PBEsol run on Cd₂Sn₂S₃Se (Cm, #8) finished: elastic Debye temperature = 164.3 K
HSE06+D3 run on ZrS₂IBr (P-1, #2), atomically thin sheet, 2 layers thick finished: cleavage energy = 0.2 J/m²
r2SCAN+U run on RbUBr₄ (C2/c, #15) finished: sizes of spin moments (with spin-orbit coupling, U) = 2.60 μB, net spin moment (with spin-orbit coupling) = 2.91 μB per formula unit
HSE06+D3(BJ) run on C2H4N2S2 (P21/c), at 2 GPa finished: computed band gap = 3.2 eV
optB88-vdW run on HfW₂MoSi₄ (Pm, #6) finished: density of states within about 0.2 eV of the Fermi level = 0.462 states/eV per atom
r2SCAN run on Hf2ZrPbO8 (I-4) finished: formation energy = -3.0 eV per atom
HSE06 run on Hg(SeH)I (R3m, #160) finished: computed band gap = 0.6 eV
r2SCAN with spin–orbit coupling run on BaAs₃ (C2/m, #12), n-type conduction (remark: The undoped crystal's own electrons and holes change the coefficient by 10 μV/K or more up to 10²⁰ per cm³ at 300 K, up to 10²⁰ at 600 K and up to 10²⁰ at 900 K, and the second set's often at heavier doping and lower temperature too. Those values, of which some even have their sign reversed, hang on the overlap, and on giving electrons and holes the same relaxation time. r2SCAN can close a real gap) finished: Seebeck coefficient at 900 K (doping 1e+18 per cm³) = -15 μV/K, Seebeck coefficient at 900 K (doping 1e+19 per cm³) = -18 μV/K, Seebeck coefficient at 900 K (doping 1e+20 per cm³) = -46 μV/K, Seebeck coefficient at 900 K (doping 1e+21 per cm³) = -90 μV/K
r2SCAN+U run on Sr₅Fe₅O₁₄ (Pmmm, #47) finished: bulk modulus = 151 GPa
HSE06 run on In5AlAs4P2 (P1) finished: energy of mixing from In5AlAs6 and In5AlP6 in the R3 structure = 4.068 meV/atom
HSE06 run on LaNiRhSn₂ (100) (P4/nmm, #129), 4.4 Å slab (remark: doubtful) finished: density of states within about 0.2 eV of the Fermi level = 0.702 states/eV per atom
r2SCAN run on BaSr₂Cu₃O₆ (P4/mmm, #123) finished: density = 5.58 g/cm³
r2SCAN run on LaInTeO6 (P-31c), at 300 K finished: cubic forces at classical thermal displacements percent of harmonic = 14, four phonon percent of heat carrying phonons scattering = 4, tunnelling percent of conductivity = 5
r2SCAN run on YMoC₂ (Pnma, #62) finished: formation energy = -0.4 eV per atom
r2SCAN run on Na₄Ca₂SiP₄ (Cc, #9) finished: mean Bader basin volume (Na) = 10.5 Å³, mean Bader basin volume (Ca) = 14.4 Å³, mean Bader basin volume (Si) = 9.2 Å³, mean Bader basin volume (P) = 42.0 Å³
r2SCAN run on Mg₆Ni₇Al₁₆ (Fm-3m, #225) finished: states at the Fermi level per eV per atom of its element (Ni 3d) = 0.19, states at the Fermi level per eV per atom of its element (Al 3p) = 0.24
LDA run on K₃H₂F (Immm, #71), 4.5 GPa finished: mean electronic relative permittivity = 2.677, long-wavelength refractive index (mean over directions) = 1.636
HSE06+D3 run on LiYCl₄ (C2/m, #12) finished: lattice constant a = 13.70 Å, lattice constant b = 3.912 Å, lattice constant c = 6.602 Å, density = 2.550 g/cm³, mean distance to the nearest neighbour = 2.610 Å, β of the conventional cell = 119.0 °
r2SCAN with HSE06's shift run on amorphous In₁₆Ge₄₆Se₃₈ (at.%) (remark: a learned potential made the glass; this method failed a lab check: Tauc gap, between like materials) finished: computed Tauc gap = 0.409 eV
r2SCAN run on Sc₈C₃OS₃ (R-3m, #166) finished: field gradient Vzz (S) = -2.23 ×10²¹ V/m², field gradient's asymmetry (S) = 0.42, quadrupole coupling size (S) = 3.74 MHz, highest NQR line (S) = 1.92 MHz
r2SCAN run on Mg₃Rh₂Pt (P-3m1, #164) finished: nearest neighbours (Mg–Rh) = 2.66 Å, nearest neighbours (Mg–Pt) = 2.69 Å
r2SCAN run on orthorhombic FeSi₂ (100), terminated by Fe over 4 Si finished: filled surface states above valence top = 0.24 eV, empty surface states below conduction bottom = 0.53 eV, tensile surface stress averaged over directions = 1.7 N/m
r2SCAN+rVV10 run on RuPt₂ (P4/nmm, #129) finished: volume = 15 Å³ per atom
r2SCAN+rVV10 with HSE06 band edges run on AgGaTeSe (Cc, #9), v(Ga) center, at the allowed chemical potentials that minimize its formation energy (remark: further charges may be stable) finished: formation energy with Fermi level at valence band top (charge +3) = 2.45 eV, formation energy with Fermi level at valence band top (charge +2) = 2.34 eV, formation energy with Fermi level at valence band top (charge +1) = 2.13 eV, formation energy with Fermi level at valence band top (charge -2) = 2.87 eV, formation energy with Fermi level at valence band top (charge -3) = 3.94 eV
r2SCAN run on NaLa₂(CO₃)₃F (P-6m2, #187) (remark: signs depend on the cell's orientation) finished: Pockels coefficient (r22) = -4.01 pm/V
r2SCAN+U run on FrPu₂F₈ (C2/m, #12) finished: nearest neighbours (Pu–F) = 2.29 Å, nearest neighbours (Fr–F) = 3.06 Å
PBEsol run on Fe₃AlSn₂ (P6/mmm, #191) finished: formation energy = -0.1 eV per atom
N12-SX run on Nb2CrRu (Fm-3m) (remark: doubtful) finished: mean Fermi velocity = 5.695 10⁵ m/s
r2SCAN+rVV10 run on KScTeSe (R3m, #160), for T = 600 K finished: lattice thermal conductivity within one 100 nm grain (a) = 1.8 W/(m K), lattice thermal conductivity within one 100 nm grain (b) = 1.8 W/(m K), lattice thermal conductivity within one 100 nm grain (c) = 1.1 W/(m K)
HSE06 run on amorphous O₆₀Zn₂₀Sn₂₀, Oᵢ center, average over sites, Fermi level at the valence band maximum, referenced to the O₂ molecule (remark: this method failed its lab check; a learned potential made the glass) finished: formation energy (charge +1) = 0.06 eV, formation energy (charge 0) = 1.13 eV, formation energy (charge -1) = 3.52 eV, formation energy (charge -2) = 4.98 eV
r2SCAN+rVV10 run on Rb₃La₃PuS₈ (R-3m, #166) finished: site moments (Pu) = 4.00 μB
r2SCAN run on TiRh₆Ga (P4/mmm, #123) finished: volume = 14 Å³ per atom